Compound	Space group	System	Theory	Remark	Result
LaFAt2	R3m	sheet, 4 layers	rVV10	-	cleavage energy 0.32 J m-2
Ca1 N2 Sn1	No. 33	(100) slab	r2SCAN+rVV10	-	surface formation energy 1.38 J m-2
Cs2 O1 P2 S5	No. 44	-	HSE06+BSE	-	Eb (lowest direct exciton) 1.652 eV; spectral position of the lowest-energy bright exciton 2.886 eV
SrCaGaSi	Amm2	neutral Si-on-Ga antisite, 28-atom cell	DFT-r2SCAN	-	near-Fermi-level density of states (DOS, window half-width ≈ 0.4 eV) 0.331 states/eV per atom
As2 Sb1 Se6	No. 15	-	r2SCAN+rVV10	-	C11 86.9 GPa; C12 19.9 GPa; C13 19.8 GPa; C22 47.1 GPa; C23 18.2 GPa; C33 41.8 GPa
Ca1 O4 Ti2	No. 63	-	r2SCAN+U	-	me* (DOS) 3.5 mₑ; Nc at 300 K 1.7e+20 cm^-3; E(next same-spin CB) − E(lowest CB) 0.04 eV; mh* 7.2 mₑ; DOS effective mass m*_DOS (holes) 10 mₑ; valence-band effective DOS at 300 K 8.2e+20 cm^-3
La6Sb3As2P	C2/m	-	r2SCAN+rVV10	metallic, and in good metals electrons carry most of the heat	B/G 1.68; speed of longitudinal sound waves 4.39 km/s; speed of sound (transverse waves) 2.53 km/s; average sound velocity 2.81 km/s; Debye temperature 264 K; minimum phonon thermal conductivity 0.52 W/m·K
Cs2 O6 Pt1 Se2	No. 12	-	r2SCAN+SOC	-	SOC-induced valence-band spin splitting 0.00 meV; k-linear spin-splitting coefficient of the valence band 0.00 eV Å; magnitude of the conduction-band spin splitting 0.00 meV; linear spin-splitting coefficient of the conduction band 0.00 eV Å
In2 S1 Te2	No. 44	(130) slab	DFT-r2SCAN	-	surface ionization potential 5.98 eV
O6 Rb1	No. 15	-	DFT-HSE06	-	calculated band gap Eg 0.49 eV
Hf4ZrTiN4O6	Cm	at 6 GPa	GLLB-SC	-	calculated band gap Eg 3.89 eV
KPt2S3	R-3m	Se on S's site, in the growth that favours it most	r2SCAN with HSE06 band edges	-	charge-state 0 formation energy (EF at the VB maximum) 0.06 eV; charge-state -1 formation energy (EF at the VB maximum) 2.55 eV; charge-state -2 formation energy (EF at the VB maximum) 5.28 eV